Calculations on InAg2Sc [P63/mmc, #194] with r²SCAN yield a Bader partial charge averaged over Sc sites of 1.59 e, a Bader partial charge averaged over Ag sites of -0.83 e and a Bader partial charge averaged over In sites of 0.08 e.
With r²SCAN, we obtain for α-RbN3 [I4/mcm] (no spin) a cell volume per atom of 18.6 Å³/atom.
Calculations on α-SnTe (at 300 kelvin) with r2SCAN+rVV10 (remark: These force constants put the top of the spectrum at 143 cm⁻¹, where frozen waves give 133, so the fit is doubtful) yield a phonon thermal conductivity in the a direction inside one 100 nm grain of 2.3 W/m-K, a b-axis lattice thermal conductivity of a single 100 nm grain of 2.3 W/m-K and a κL along c in a single 100 nm grain of 2.2 W/m-K.
Calculations on ZnSrP [Pnma, #62] with r²SCAN yield a magnitude of the Zn quadrupole coupling constant of 15.6 MHz, a position of the highest-frequency peak in the zinc NQR spectrum of 4.44 MHz, an electric field gradient (EFG) Vzz at phosphorus nuclei of 5.06 ×10²¹ V/m² and a η of the EFG at P of 0.09.
With r2SCAN+U, we obtain for TiMnGeO5 [Pnnm, #58] a site magnetic moment (max.) of 4.03 μB, a net magnetization of 0.00 T and a ferromagnetic stabilization energy relative to the lowest competing magnetic order of -2 meV per magnetic atom.
With r2SCAN+U, we obtain for CoP2O6 [C2/c, #15] (at 300 kelvin) a median phonon mean free path for heat conduction of 11 nm, a median speed of heat-carrying phonons of 3.2 km s⁻¹ and a median τ of heat-carrying phonons of 3.9 ps.
Calculations on Ni4ZrP2 [P42/mnm, #136] with r²SCAN yield an electron-phonon coupling strength of 0.42, a percentage of the electron-phonon coupling constant λ from the three lowest branches of 13 %, a superconducting transition temperature of 0.56 K, a superconducting Tc from anisotropic theory of 0.91 K, a superconducting transition temperature from the McMillan formula of 0.64 K and a Tc (Allen-Dynes) of 0.65 K.
Calculations on FeSnF6 [R-3] with LDA+U yield a magnetization M of 0.51 μB/atom.